We ran SCAN on Mo1 W1 (space group Cmme) and found that its cell volume V (8 atoms) is 124.2 Å³ and its volume per atom is 15.52 Å³.